First-principles data

Task: estimate the r2SCAN meta-GGA result for Ag3GeO4 in P-1.
Answer: unit-cell volume 242.9 Å³ and number of atoms in the cell 16

Q: What does r2SCAN+SOC give for IrPd3Al4 in P4/mmm?
A: The unit-cell volume is 112.0 Å³ and the number of atoms in the cell is 8.

Q: What does DFT-LDA give for Mn2Au3 in I4/mmm?
A: The unit-cell volume (Z = 2) is 155.4 Å³.

Task: estimate the PW91 result for BaCaTi2O6 in P4mm.
Answer: unit-cell volume 126.2 Å³ and number of formula units Z 1

Q: What does r2SCAN meta-GGA give for Ta4NiPt in I422?
A: The unit-cell volume is 198.5 Å³ and the number of formula units Z is 2.

Q: What does MACE-MPA-0 (machine-learned potential) give for Al2GeSiO7 in Cm?
A: The unit-cell volume (22 atoms) is 237.1 Å³ and the volume per atom is 10.78 Å³.

Q: What does PBEsol+D3 give for Ca3PbF8 in Pm-3m?
A: The unit-cell volume (12 atoms) is 168.9 Å³ and the volume per atom is 14.07 Å³.

Task: estimate the r2SCAN meta-GGA result for Tl2Ba2GeSe5 in Immm.
Answer: unit-cell volume (Z = 2) 642.4 Å³

Task: estimate the DFT (PBE) result for HoMn4Al8 in I4/mmm.
Answer: unit-cell volume (Z = 2) 391.0 Å³ and volume per atom 15.04 Å³

Task: estimate the DFT (PBEsol) result for Na3AgTe4O14 in C2/m.
Answer: unit-cell volume 558.6 Å³, number of atoms in the cell 44 and volume per atom 12.70 Å³

Task: estimate the r2SCAN meta-GGA result for LaPt4CuGa2 in R-3m.
Answer: unit-cell volume (hexagonal axes) 418.6 Å³ and number of formula units Z 3

Q: What does r2SCAN+rVV10 give for LaSbSe in P4/nmm?
A: The unit-cell volume (Z = 2) is 167.2 Å³.

Task: estimate the HSE06 hybrid DFT result for RbLiHgSe2 in I-4m2.
Answer: unit-cell volume (Z = 2) 274.5 Å³

Task: estimate the PBE+D3(BJ) result for BiSbTe3 in C2/m.
Answer: unit-cell volume 632.2 Å³ and number of formula units Z 4

Task: estimate the r2SCAN meta-GGA result for Ba2LaTaO6 in Fm-3m.
Answer: unit-cell volume 657.7 Å³, number of atoms in the cell 40 and volume per atom 16.44 Å³

Task: estimate the PET-OMat-S (machine-learned potential) result for CuAgBr2 in P-4m2.
Answer: unit-cell volume 107.7 Å³ and number of formula units Z 1

Q: What does r2SCAN+rVV10 give for HgP2 in Pna21?
A: The unit-cell volume is 272.8 Å³ and the number of atoms in the cell is 12.

Task: estimate the MACE-MPA-0 (machine-learned potential) result for BaSr2H3O3Br3 in R3.
Answer: unit-cell volume (hexagonal axes, 36 atoms) 768.9 Å³

Task: estimate the r2SCAN meta-GGA result for Zr2TiPd3 in Imma.
Answer: unit-cell volume (Z = 4) 418.8 Å³ and volume per atom 17.45 Å³

Q: What does r2SCAN meta-GGA give for NaLuHg2O4 in P2/m?
A: The unit-cell volume (Z = 1) is 125.2 Å³.

Task: estimate the r2SCAN meta-GGA result for KCO2(NO3) in Cm.
Answer: unit-cell volume 249.8 Å³, number of formula units Z 2 and volume per atom 15.61 Å³

Task: estimate the DFT (PBEsol) result for Sr4SnTe5 in R-3m.
Answer: unit-cell volume (hexagonal axes) 1057 Å³ and number of atoms in the cell 30

Q: What does DFT (PBEsol) give for monoclinic GaAlO3 in C2/m?
A: The unit-cell volume is 202.0 Å³ and the number of atoms in the cell is 20.

Task: estimate the optB86b-vdW result for YZrNb2Ge2 in P4mm.
Answer: unit-cell volume 117.6 Å³, number of formula units Z 1 and volume per atom 19.60 Å³

Q: What does r2SCAN+U give for Nb3MoO8 in Cm?
A: The unit-cell volume is 333.1 Å³, the number of atoms in the cell is 24 and the volume per atom is 13.88 Å³.

Task: estimate the r2SCAN meta-GGA result for Y2NiOs3 in P63/mmc.
Answer: unit-cell volume 207.6 Å³ and number of formula units Z 2

Q: What does DFT (PBEsol) give for GeSn2Te3 in P-3m1?
A: The unit-cell volume is 175.3 Å³ and the number of atoms in the cell is 6.

Task: estimate the OFR2 result for MgHf6N3S6 in P-31m.
Answer: unit-cell volume (Z = 1) 263.8 Å³ and volume per atom 16.49 Å³

Task: estimate the GFN1-xTB (tight binding) result for MgPb3Se2Te2 in R3m.
Answer: unit-cell volume (hexagonal axes, 24 atoms) 628.8 Å³ and volume per atom 26.20 Å³

Q: What does r2SCAN meta-GGA give for TiFeCo2Al2 in P-3m1?
A: The unit-cell volume (6 atoms) is 70.38 Å³ and the volume per atom is 11.73 Å³.

Q: What does PBE+D3 give for chalcopyrite magnesium silicon nitride in I-42d?
A: The unit-cell volume (Z = 4) is 171.8 Å³.

Q: What does PBEsol+D3(BJ) give for InGaO3 in R32?
A: The unit-cell volume (hexagonal axes, Z = 6) is 330.4 Å³.